First-principles data

At the MACE-MPA-0 (machine-learned potential) level, MgTiSiO5 in Cc shows a volume of the conventional unit cell (32 atoms) of 369.8 Å³. At the DFT-r2SCAN level, Sc$_2$LuLaO$_6$ in P$\bar{3}$m1, No. 164 shows a volume of the conventional unit cell (10 atoms) of 141.4 Å³. According to DFT-PBEsol, Cd$_2$Sn$_4$S$_3$Te$_3$ in P3m1, No. 156 has a volume of the conventional unit cell (12 atoms) of 310.4 Å³. According to DFT-PBEsol, B2 AlIr in Pm$\bar{3}$m, No. 221 has a volume of the conventional unit cell of 26.80 Å³, a number of atoms in the cell of 2 and a volume per atom of 13.40 Å³. At the PET-OMat-S (machine-learned potential) level, Hg$_2$MgS$_3$ in Cc, No. 9 shows a volume of the conventional unit cell (24 atoms) of 613.4 Å³. According to r2SCAN+D3(BJ), ZnCdCl$_4$ in C2/m, No. 12 has a volume of the conventional unit cell (12 atoms) of 274.9 Å³. At the MACE-MPA-0 (machine-learned potential) level, lithium orthoniobate in I4/mmm, No. 139 shows a volume of the conventional unit cell (16 atoms) of 150.7 Å³. At the PET-OMAD-S (machine-learned potential) level, TiLiNO in Pmmn, No. 59 shows a volume of the conventional unit cell (8 atoms) of 71.66 Å³. At the PET-OMAD-S (machine-learned potential) level, PbMgSe$_2$ in P$\bar{3}$m1, No. 164 shows a volume of the conventional unit cell (Z = 1) of 97.82 Å³. According to r2SCAN+rVV10, monoclinic MnC6O2N6H8 in C2/m, No. 12 has a volume of the conventional unit cell of 503.2 Å³ and a number of formula units Z of 2. According to DFT-PBEsol, ZrNi4In in F-43m has a volume of the conventional unit cell of 318.5 Å³ and a number of atoms in the cell of 24. According to DFT (LDA), rubidium lead triiodide in I4/mcm, No. 140 has a volume of the conventional unit cell (Z = 4) of 871.9 Å³ and a volume per atom of 43.60 Å³.